Calculated properties

At the DFT-r2SCAN level, Sc4Ti3O12 (P1) shows a Kurtz–Perry effective second-harmonic generation coefficient d_KP of 4.25 pm/V, a d_max for E(2ω) ∥ E(ω) of 8.10 pm/V and a Miller's delta of 0.051 pm/V.
At the DFT-r2SCAN level, huntite-type HoAl3B4O12 shows a Kurtz–Perry effective second-harmonic generation coefficient d_KP of 1.22 pm/V, a d_max for E(2ω) ∥ E(ω) of 1.77 pm/V and a Miller's delta of 0.136 pm/V.
According to DFT-r2SCAN, SnCuSm3S7 (P6_3) has a Kurtz–Perry effective second-harmonic generation coefficient d_KP of 3.71 pm/V, a d_max for E(2ω) ∥ E(ω) of 5.78 pm/V and a Miller's delta of 0.017 pm/V.
At the DFT-r2SCAN level, NH4In(HPO3)2 (P63mc) shows a Kurtz–Perry effective second-harmonic generation coefficient d_KP of 0.13 pm/V, a d_max for E(2ω) ∥ E(ω) of 0.23 pm/V and a Miller's delta of 0.034 pm/V.
At the DFT-r2SCAN level, BeP2O6 (C222_1) shows a Kurtz–Perry effective second-harmonic generation coefficient d_KP of 0.22 pm/V, a d_max for E(2ω) ∥ E(ω) of 0.31 pm/V and a Miller's delta of 0.102 pm/V.
At the DFT-r2SCAN level, ZnMgSe2 (Pmc2_1) shows a Kurtz–Perry effective second-harmonic generation coefficient d_KP of 4.65 pm/V, a d_max for E(2ω) ∥ E(ω) of 8.87 pm/V and a Miller's delta of 0.065 pm/V.
At the DFT-r2SCAN level, WZn2CaN4 (Pmn2_1) shows a Kurtz–Perry effective second-harmonic generation coefficient d_KP of 10.1 pm/V, a d_max for E(2ω) ∥ E(ω) of 13.5 pm/V and a Miller's delta of 0.086 pm/V.
At the DFT-r2SCAN level, WTiCaBa3O9 (P6_3mc) shows a Kurtz–Perry effective second-harmonic generation coefficient d_KP of 0.83 pm/V, a d_max for E(2ω) ∥ E(ω) of 1.53 pm/V and a Miller's delta of 0.029 pm/V.
According to DFT-r2SCAN, Y2C3O9 (I2_13) has a Kurtz–Perry effective second-harmonic generation coefficient d_KP of 0.66 pm/V, a d_max for E(2ω) ∥ E(ω) of 0.90 pm/V, a real part of the refractive index of 1.629 and a Miller's delta of 0.146 pm/V.
According to DFT-r2SCAN, LiH2AsO4 (Pna2_1) has a Kurtz–Perry effective second-harmonic generation coefficient d_KP of 0.41 pm/V, a d_max for E(2ω) ∥ E(ω) of 0.98 pm/V and a Miller's delta of 0.148 pm/V.
At the DFT-r2SCAN level, hexagonal K2SiF6 (P6_3mc) shows a Kurtz–Perry effective second-harmonic generation coefficient d_KP of 0.05 pm/V, a d_max for E(2ω) ∥ E(ω) of 0.05 pm/V and a Miller's delta of 0.064 pm/V.
At the DFT-r2SCAN level, Nb3InO9 (P2_1) shows a Kurtz–Perry effective second-harmonic generation coefficient d_KP of 3.02 pm/V, a d_max for E(2ω) ∥ E(ω) of 5.13 pm/V and a Miller's delta of 0.035 pm/V.
At the DFT-r2SCAN level, Na3PS4 (I-43m) shows a Kurtz–Perry effective second-harmonic generation coefficient d_KP of 8.38 pm/V, a d_max for E(2ω) ∥ E(ω) of 11.4 pm/V, a real part of the refractive index of 1.978 and a Miller's delta of 0.340 pm/V.
According to DFT-r2SCAN, Ga3ScN4 (Cm) has a Kurtz–Perry effective second-harmonic generation coefficient d_KP of 7.93 pm/V, a d_max for E(2ω) ∥ E(ω) of 11.0 pm/V and a Miller's delta of 0.073 pm/V.